{"formula": "AuRuTe₄", "sg": "P2/m, monoclinic", "xc": "r2SCAN", "unit-cell volume (6 atoms) [Å³]": 163.0}
{"formula": "CaGeBr6", "sg": "Fm-3m", "xc": "r2SCAN", "unit-cell volume [Å³]": 1236, "number of formula units Z": 4}
{"formula": "Y6AlGaN8", "sg": "C2/m", "xc": "LDA", "unit-cell volume [Å³]": 404.9, "number of formula units Z": 2}
{"formula": "AgSb₄Se₇", "sg": "P3̄m1, trigonal", "xc": "r2SCAN+rVV10", "unit-cell volume [Å³]": 309.7, "number of formula units Z": 1}
{"formula": "SiC", "sg": "Pmm2", "xc": "GFN1-xTB (tight binding)", "unit-cell volume (Z = 4) [Å³]": 92.81}
{"formula": "fluorite-type NiSi₂", "xc": "SCAN", "unit-cell volume [Å³]": 155.7, "number of atoms in the cell": 12}
{"formula": "Rb2K2CdP2", "sg": "R-3m", "xc": "BEEF-vdW", "unit-cell volume (hexagonal axes) [Å³]": 841.6, "number of atoms in the cell": 21}
{"formula": "KLiCdTe₂", "sg": "I4̄m2, tetragonal", "xc": "HSE06", "unit-cell volume [Å³]": 317.0, "number of atoms in the cell": 10, "volume per atom [Å³]": 31.70}
{"formula": "Co₃Fe₄(PO₄)₆", "sg": "P1̄, triclinic", "xc": "r2SCAN+U", "unit-cell volume (37 atoms) [Å³]": 409.6}
{"formula": "ordered Sn₀.₅Ge₀.₅S₀.₅Te₀.₅", "sg": "Cm, monoclinic", "xc": "PBEsol", "unit-cell volume (8 atoms) [Å³]": 200.5}
{"formula": "TaSbO₄", "sg": "P1̄, triclinic", "xc": "r2SCAN", "unit-cell volume [Å³]": 332.6, "number of formula units Z": 4, "volume per atom [Å³]": 13.86}
{"formula": "Mg₂NaAlTe₄", "sg": "I4̄2m, tetragonal", "xc": "MACE-MPA-0 (machine-learned potential)", "unit-cell volume [Å³]": 557.5, "number of atoms in the cell": 16, "volume per atom [Å³]": 34.84}
{"formula": "Li2SiO3", "sg": "Cmc21", "xc": "PBE", "unit-cell volume (24 atoms) [Å³]": 242.9}
{"formula": "wurtzite InN", "sg": "P6₃mc, hexagonal", "xc": "PBE+D3(BJ)", "unit-cell volume (4 atoms) [Å³]": 63.02}
{"formula": "Ti₂CP", "sg": "P6₃/mmc, hexagonal", "xc": "r2SCAN", "unit-cell volume (8 atoms) [Å³]": 100.9, "volume per atom [Å³]": 12.61}
{"formula": "rock-salt KBr", "sg": "Fm-3m", "xc": "PBE", "unit-cell volume (8 atoms) [Å³]": 302.1}
{"formula": "Cu₂ZnGa₂Se₅", "sg": "Cm, monoclinic", "xc": "r2SCANh", "unit-cell volume (Z = 2) [Å³]": 439.3}
{"formula": "Si(NH2)2F2", "sg": "C2/m", "xc": "r2SCAN+D4", "unit-cell volume (18 atoms) [Å³]": 134.8}
{"formula": "TeBiI", "sg": "P3m1, trigonal", "xc": "LDA", "unit-cell volume (3 atoms) [Å³]": 108.5}
{"formula": "YPtCd₂", "sg": "Cmcm, orthorhombic", "xc": "r2SCAN", "unit-cell volume [Å³]": 347.5, "number of atoms in the cell": 16}
{"formula": "CaPd₂As₂", "sg": "P4/nmm, tetragonal", "xc": "r2SCAN", "unit-cell volume [Å³]": 191.0, "number of atoms in the cell": 10}
{"formula": "K5Bi2Sb2", "sg": "C2/m", "xc": "r2SCAN+rVV10", "unit-cell volume (18 atoms) [Å³]": 722.3, "volume per atom [Å³]": 40.13}
{"formula": "Co6GeB2", "sg": "Immm", "xc": "r2SCAN", "unit-cell volume [Å³]": 346.3, "number of atoms in the cell": 36}
{"formula": "cubic GeTe", "sg": "Fm-3m", "xc": "MS2", "unit-cell volume (Z = 4) [Å³]": 204.2, "volume per atom [Å³]": 25.52}
{"formula": "Ga₆N₅P", "sg": "Cm, monoclinic", "xc": "GFN1-xTB (tight binding)", "unit-cell volume (24 atoms) [Å³]": 349.6}
{"formula": "SnO2", "sg": "P3121", "xc": "MACE-MPA-0 (machine-learned potential)", "unit-cell volume [Å³]": 174.2, "number of atoms in the cell": 9}
{"formula": "NiAlSi", "sg": "F4̄3m, cubic", "xc": "r2SCAN", "unit-cell volume (12 atoms) [Å³]": 164.5}
{"formula": "TiPt₆Sb", "sg": "P4/mmm, tetragonal", "xc": "r2SCAN", "unit-cell volume (8 atoms) [Å³]": 127.0}
{"formula": "Sr2PdAu3Ge4", "sg": "P-4m2", "xc": "r2SCAN", "unit-cell volume (Z = 1) [Å³]": 211.2, "volume per atom [Å³]": 21.12}
{"formula": "ZrIrCo", "sg": "Imma, orthorhombic", "xc": "PET-OMat-S (machine-learned potential)", "unit-cell volume [Å³]": 184.4, "number of atoms in the cell": 12, "volume per atom [Å³]": 15.37}
{"formula": "TaSiC₂", "sg": "P3m1, trigonal", "xc": "LDA", "unit-cell volume [Å³]": 143.8, "number of atoms in the cell": 12}
{"formula": "Y4C7", "sg": "P21/c", "xc": "HSE06", "unit-cell volume (Z = 4) [Å³]": 632.3}